optPBE-vdW run on GeCSi6 (space group Pm) finished: unit cell volume (Z = 1) = 145.0 Å³
PET-OMat-S (machine-learned potential) run on monoclinic HfSnO4 (hafnium tin oxide) (space group P2_1/m, #11) finished: unit cell volume (Z = 2) = 143.6 Å³
DFT (PBEsol) run on rhombohedral intermetallic SrMg2Au2Al2 (space group R-3m, #166) finished: unit cell volume (hexagonal axes, Z = 3) = 462.4 Å³
DFT (PBEsol) run on orthorhombic Sr2MgSb2 (strontium magnesium antimonide) (space group Cmc2_1, #36) finished: unit cell volume = 660.5 Å³, number of atoms in the cell = 20
DFT-LDA run on hexagonal Hf4AlSnC2 (hafnium aluminum tin carbide) (space group P-6m2, #187) finished: unit cell volume (Z = 1) = 130.3 Å³, volume per atom = 16.29 Å³
r2SCAN meta-GGA run on Ba2Mg6PbSi2 (space group Cm) finished: unit cell volume (Z = 4) = 1203 Å³
r2SCAN meta-GGA run on Pd (space group Cmcm) finished: unit cell volume = 62.76 Å³, number of atoms in the cell = 4
MS0 run on AgAlO2 (space group P63/mmc) finished: unit cell volume (8 atoms) = 88.11 Å³
PET-OMAD-S (machine-learned potential) run on HgPb3S4 (space group P-43m) finished: unit cell volume = 257.4 Å³, number of formula units Z = 1
SevenNet-0+D3(BJ) (machine-learned potential) run on tetragonal intermetallic Nb2Co2SnPb (space group P-4m2, #115) finished: unit cell volume = 105.2 Å³, number of formula units Z = 1
PET-OMat-S (machine-learned potential) run on orthorhombic In3P2As (space group Imm2, #44) finished: unit cell volume (12 atoms) = 329.6 Å³
DFT-LDA run on tetragonal In2GaP3 (indium gallium phosphide) (space group I-4m2, #119) finished: unit cell volume (Z = 2) = 276.1 Å³
HSE06+D3(BJ) run on 4Hb-TaS2 finished: unit cell volume = 213.8 Å³, number of atoms in the cell = 12
SevenNet-l3i5 (machine-learned potential) run on orthorhombic SrCaY4O8 (strontium calcium yttrium oxide) (space group Amm2, #38) finished: unit cell volume = 416.8 Å³, number of formula units Z = 2, volume per atom = 14.89 Å³
DFT (PBEsol) run on In3Ag5O4 (space group Cm) finished: unit cell volume (24 atoms) = 444.4 Å³, volume per atom = 18.52 Å³
r2SCAN+U run on Ca4NiO5 (space group C2/m) finished: unit cell volume = 255.0 Å³, number of formula units Z = 2, volume per atom = 12.75 Å³
r2SCAN meta-GGA run on rhombohedral intermetallic Rh2Cu3 (space group R-3m, #166) finished: unit cell volume (hexagonal axes, Z = 3) = 188.6 Å³
PET-OMat-S (machine-learned potential) run on orthorhombic intermetallic SrPdAg (space group Imma, #74) finished: unit cell volume (12 atoms) = 269.2 Å³
vdW-DF2 run on tetragonal BaMn2As2 (barium manganese arsenide) (space group I4/mmm, #139) finished: unit cell volume (10 atoms) = 245.8 Å³
LAK run on Ge finished: unit cell volume = 194.3 Å³, number of atoms in the cell = 8
r2SCAN meta-GGA run on orthorhombic intermetallic ScZr4In (space group Cmmm, #65) finished: unit cell volume (Z = 2) = 276.2 Å³
DFT (PBEsol) run on ZnAl2O4 spinel (space group Fd-3m, #227) finished: unit cell volume (56 atoms) = 531.1 Å³, volume per atom = 9.484 Å³
PET-OMAD-S (machine-learned potential) run on rhombohedral intermetallic Sr2Hg4CdSn (space group R-3m, #166) finished: unit cell volume (hexagonal axes) = 609.7 Å³, number of formula units Z = 3
r2SCAN meta-GGA run on orthorhombic intermetallic TiMo6Cr (space group Cmmm, #65) finished: unit cell volume (16 atoms) = 241.5 Å³
DFT (PBEsol) run on Cd2Os2O7 (space group Fd-3m) finished: unit cell volume = 1057 Å³, number of formula units Z = 8, volume per atom = 12.01 Å³
DFT (PBEsol) run on rhombohedral LaScP2 (lanthanum scandium phosphide) (space group R-3m, #166) finished: unit cell volume (hexagonal axes, 12 atoms) = 266.1 Å³, volume per atom = 22.17 Å³
r2SCAN meta-GGA run on ReRh2 (space group Cmcm) finished: unit cell volume = 166.4 Å³, number of formula units Z = 4, volume per atom = 13.87 Å³
MACE-MPA-0 (machine-learned potential) run on orthorhombic VGeSi (space group F222, #22) finished: unit cell volume (Z = 8) = 325.7 Å³
r2SCAN meta-GGA run on tetragonal Sr3RuO5 (strontium ruthenium oxide) (space group P4/mbm, #127) finished: unit cell volume (Z = 2) = 263.5 Å³
DFT (PBEsol) run on hexagonal intermetallic TiMoRu6 (space group P-6m2, #187) finished: unit cell volume (Z = 1) = 110.3 Å³
r2SCAN+rVV10 run on orthorhombic RuSnSi2As5 (space group Pca2_1, #29) finished: unit cell volume = 737.6 Å³, number of formula units Z = 4
PBE+U run on trigonal Cs2CuScCl6 (cesium copper scandium chloride) (space group P-3m1, #164) finished: unit cell volume (Z = 1) = 298.4 Å³, volume per atom = 29.84 Å³